Q: What does DFT-r2SCAN give for Tl3Sm (space group Pm-3m, cubic)?
A: The unit cell volume (4 atoms) is 113.8 Å³.

Task: estimate the r2SCAN+D3(BJ) result for GaInSe2Te (space group Cm, monoclinic).
Answer: conventional cell volume 557.3 Å³, number of formula units Z 4 and volume per atom 27.87 Å³